First-principles data

PoTeSe (space group P3m1) by rev-vdW-DF2 => volume of the unit cell 94.56 Å³, number of formula units Z 1
zinc-blende MnN (space group F-43m) by PBEsol => unit cell volume 74.42 Å³, number of atoms in the cell 8
cubic CsK2As (space group No. 225) by LDA => volume of the unit cell 511.3 Å³, number of formula units Z 4
triclinic GaS2 (space group No. 2) by r²SCAN+rVV10 => cell volume (Z = 2) 133.3 Å³, volume per atom 22.21 Å³
monoclinic Zn3O2 (space group No. 8) by r2SCAN => unit cell volume (Z = 32) 2000 Å³
D022 VPt3 by PBEsol => unit-cell volume (8 atoms) 115.2 Å³
cubic BAs (space group F-43m) by PET-MAD-S 1.6 (machine-learned potential) => conventional cell volume (Z = 4) 109.6 Å³
orthorhombic PbAg2AlSe4 (space group No. 23) by PBEsol => unit-cell volume 375.6 Å³, number of formula units Z 2
monoclinic Ba3Sr2Ti5O15 (space group No. 12) by rev-vdW-DF2 => cell volume V (50 atoms) 622.5 Å³, volume per atom 12.45 Å³
tetragonal Ca2GaNbO6 (space group No. 87) by HSE06 => unit cell volume (20 atoms) 230.0 Å³
cubic Mn3SnC (space group No. 221) by PBEsol => volume of the conventional unit cell 56.71 Å³, number of atoms in the cell 5
tetragonal CaCoSi (space group No. 129) by r2SCAN => volume of the conventional unit cell (6 atoms) 114.7 Å³
triclinic CsLaTeS (space group No. 1) by r2SCAN => volume of the conventional unit cell (12 atoms) 461.2 Å³
orthorhombic WCu (space group No. 51) by PET-OMat-S (machine-learned potential) => unit cell volume (4 atoms) 56.44 Å³, volume per atom 14.11 Å³
K2HfF6 (space group Fm-3m) by LDA => unit cell volume (36 atoms) 545.1 Å³
SnGe4Te5 (space group Cm) by PET-OMAD-S (machine-learned potential) => unit cell volume 540.5 Å³, number of atoms in the cell 20